At the r2SCAN meta-GGA level, cubic MnNiZn2 in Fm-3m shows a unit-cell volume of 202.9 Å³ and a number of atoms in the cell of 16.
According to DFT (PBE), rhombohedral PtCo5Al2 in R-3m has a volume of the conventional unit cell (hexagonal axes) of 291.7 Å³ and a number of formula units Z of 3.
At the DFT (PBEsol) level, SrAg2SbAs in P4/nmm shows a cell volume V of 234.4 Å³ and a number of atoms in the cell of 10.
According to r²SCAN+rVV10, monoclinic K2ZnZrSe3S in Cm has a unit cell volume of 405.0 Å³ and a number of formula units Z of 2.
At the r2SCAN meta-GGA level, hexagonal ZnRu2O5 in P6_3/mmc shows a unit cell volume (16 atoms) of 189.8 Å³ and a volume per atom of 11.86 Å³.
According to r2SCAN meta-GGA, hexagonal La5YSn3 in P6_3/mcm has a unit cell volume (18 atoms) of 574.7 Å³.
According to r2SCAN meta-GGA, rhombohedral In3Al2N5 in R3m has a volume of the unit cell (hexagonal axes) of 403.6 Å³, a number of atoms in the cell of 30 and a volume per atom of 13.45 Å³.
At the DFT-LDA level, trigonal LaScO3 (lanthanum scandate) in P3m1 shows a conventional cell volume of 65.75 Å³ and a number of atoms in the cell of 5.
At the r2SCAN meta-GGA level, monoclinic Cd2Al8As7PS2 in Pm shows a volume of the unit cell of 459.9 Å³ and a number of formula units Z of 1.
At the DFT (PBEsol) level, hexagonal Hf3Co2Cu3 in P-62m shows a volume of the unit cell of 119.0 Å³ and a number of formula units Z of 1.
At the WC level, monoclinic MgCd2Se2Te in Cm shows a unit cell volume of 362.9 Å³ and a number of atoms in the cell of 12.
According to r²SCAN+SOC, Na2TiWN4 in I-4 has a unit cell volume of 235.7 Å³, a number of atoms in the cell of 16 and a volume per atom of 14.73 Å³.
At the SevenNet-0 (machine-learned potential) level, tetragonal SrYAl4 in I-4m2 shows a cell volume V of 297.0 Å³ and a number of atoms in the cell of 12.
At the DFT (PBEsol) level, MoCr6Co in P-6m2 shows a unit cell volume of 94.32 Å³, a number of formula units Z of 1 and a volume per atom of 11.79 Å³.
According to rVV10, Ba3P3O10Cl in Pca21 has a unit cell volume (68 atoms) of 1145 Å³ and a volume per atom of 16.84 Å³.
At the DFT-LDA level, tetragonal Ca2Ni2O5 in P4/mmm shows a volume of the unit cell (Z = 1) of 95.24 Å³.